Calculated properties

| formula | space group | system | method | remark | result | measured |
|---|---|---|---|---|---|---|
| NaAlF4 | Cmcm | - | at 0 K, the Pockels tensor | - | maximum clamped Pockels coefficient r^S 0.00 pm/V; largest clamped electro-optic figure of merit n³r/ε with ε along the field 0.00 pm/V; clamped n³r along the optimal direction 0.0 pm/V | - |
| HfO₈SiSn₂ | Pmmm | - | MACE-MPA-0 (machine-learned potential) | - | V/N 11.6 Å³/atom | - |
| orthorhombic GeS | Pnma | - | HSE06 | - | calculated E_gap 1.71 eV | band gap 1.6 eV |
| ordered Hf₀.₅Zr₀.₅O₂ | Pmmn | -0.5% uniaxial strain along [100] | AM05 | doubtful | hole effective mass (harmonic mean over directions) 1.125 m_e | - |
| IrTe₂ | P3̄m1 | - | r²SCAN+D4 | - | density 10.14 g/cm^3; total DOS at the Fermi energy 0.57 per eV per atom | density 10.3 g/cm³ (X-ray density) |
| RhSn₄ | I4₁/amd | - | PBE | - | density 7.60 g/cm^3; signed distance to the hull of all other phases (positive above) 88 meV/atom; atomisation energy per atom 3.85 eV per atom; total DOS at the Fermi energy 0.55 per eV per atom | - |
| BaSrTiTcO6 | F-43m | - | r2SCAN | - | density 6.16 g/cm^3; atomisation energy per atom 6.10 eV per atom | - |
| N₄Sc₃Ta | Pm3̄m | - | r2SCAN | - | E_form -1.98 eV per atom | - |
| BGaP₂ | P4̄m2 | - | SevenNet-l3i5 (machine-learned potential) | - | lowest zone-centre optic mode frequency (negative when imaginary) 165.2 cm⁻¹ | - |
| BaHI | P4/nmm | - | a calculation of effective masses (r²SCAN on HSE06+D3's structure, without spin-orbit coupling) | - | average hole effective mass 0.77 m_e; electron effective mass for density of states calculations 0.49 m_e; lightest principal electron mass 0.39 m_e; largest principal value of the conduction-band effective mass tensor 0.82 m_e; energy separation to the next conduction band at the CBM 1.48 eV; hole density-of-states effective mass 0.76 m_e | - |
| α-ThSi2-type Si₂Sr | - | (110) face, 4.7 Å film | PBE+D3 | - | calculated E_gap 0.00 eV | bulk Si2Sr (Si2Sr type, P4332): band gap 0.04 eV (thermal gap from carrier density at 180-300 K, Hall carrier density) |
| 1T-LiS₂Ti | - | - | PBEsol | - | ab-plane ρ × λ 10.43 10⁻¹⁶ Ω m²; ρλ figure of merit for c-axis transport 50.05 10⁻¹⁶ Ω m² | - |
| BaLaFe2O6 | Fm-3m | - | PBEsol | - | E_form -2.27 eV per atom | - |
| CaF2-type Al₂Pt | - | +1.5% biaxial strain in the (110) plane | PET-OMAD-S (machine-learned potential) | - | lowest zone-centre optic mode frequency (negative when imaginary) 227.2 cm⁻¹ | - |
| KBP2O7 | P-1 | - | r²SCAN+rVV10 | without LO-TO splitting | highest optical phonon frequency at Γ 1328 cm⁻¹ | - |
| O₂PTi₃ | P3̄m1 | - | PBEsol+DMFT at 600 K, paramagnetic | - | mass renormalisation factor within DMFT 1.4; Sommerfeld constant per formula unit calculated within DMFT 15.5 mJ/(mol K²); largest equal-time local moment along one axis in DMFT 1.63 Bohr magnetons; DMFT long-time local moment along one axis in the paramagnetic state, maximum over sites 0.5 Bohr magnetons; paramagnetic DMFT band gap 0.0 eV | - |
| P₂ThY | P4/nmm | - | r2SCAN | - | V/N 24.2 Å³/atom | - |
| BHfNTi | Cmcm | - | r2SCAN | - | calculated E_gap 0.00 eV | - |
| Li2Co3S4 | C2/c | - | r2SCAN | - | density 3.20 g/cm^3; signed distance to the hull of all other phases (positive above) 99 meV/atom; atomisation energy per atom 3.98 eV per atom | - |
| CaH2 | Fm-3m | - | LDA | - | bulk modulus B_0 50 GPa | - |
| CaGe₂Ir₄Zn₂ | I4mm | - | r2SCAN | - | density 12.57 g/cm^3; signed distance to the hull of all other phases (positive above) 114 meV/atom; atomisation energy per atom 4.99 eV per atom; total DOS at the Fermi energy 0.45 per eV per atom | - |
| Bi₂IO₄Y | P4/mmm | - | r2SCAN | - | density 7.83 g/cm^3; atomisation energy per atom 4.76 eV per atom | - |
| Ag₂RaS₂ | P3̄m1 | - | r2SCAN | - | V/N 25.2 Å³/atom | - |
| InNb₃ | Pm3̄n | - | PBEsol | - | bulk modulus B_0 169 GPa | - |